| compound | symmetry | case | functional | remark | result |
|---|---|---|---|---|---|
| AuAsSe | No. 29 | electrons in the conduction band | r²SCAN+SOC | The undoped crystal's own electrons and holes change the coefficient by 10 μV/K or more up to 10¹⁸ per cm³ at 600 K and up to 10¹⁹ at 900 K, and the second set's often at heavier doping and lower temperature too. Those values hang on the gap, and on giving electrons and holes the same relaxation time. r2SCAN usually makes a gap too narrow. HSE06 gives these bands a gap of 0.71 eV | thermoelectric power (TEP) at 900 K with doping of 1e+18 per cubic centimetre -54 μV/K; thermoelectric power (TEP) at 900 K with doping of 1e+19 per cubic centimetre -199 μV/K; thermoelectric power (TEP) at 900 K with doping of 1e+20 per cubic centimetre -198 μV/K; thermoelectric power (TEP) at 900 K with doping of 1e+21 per cubic centimetre -91 μV/K |
| ZnSiP | No. 12 | holes | HSE06+SOC | - | thermoelectric power (TEP) at 900 K with doping of 1e+18 per cubic centimetre -14 μV/K; thermoelectric power (TEP) at 900 K with doping of 1e+19 per cubic centimetre 219 μV/K; thermoelectric power (TEP) at 900 K with doping of 1e+20 per cubic centimetre 169 μV/K; thermoelectric power (TEP) at 900 K with doping of 1e+21 per cubic centimetre 72 μV/K |
| PbZr3O4F6 | Fm-3m | electrons | r²SCAN+SOC | - | thermoelectric power (TEP) at 900 K with doping of 1e+18 per cubic centimetre -738 μV/K; thermoelectric power (TEP) at 900 K with doping of 1e+19 per cubic centimetre -540 μV/K; thermoelectric power (TEP) at 900 K with doping of 1e+20 per cubic centimetre -341 μV/K; thermoelectric power (TEP) at 900 K with doping of 1e+21 per cubic centimetre -136 μV/K |
| TiSn7O16 | Immm | electrons | HSE06+SOC | - | thermoelectric power (TEP) at 900 K with doping of 1e+18 per cubic centimetre -480 μV/K; thermoelectric power (TEP) at 900 K with doping of 1e+19 per cubic centimetre -286 μV/K; thermoelectric power (TEP) at 900 K with doping of 1e+20 per cubic centimetre -120 μV/K |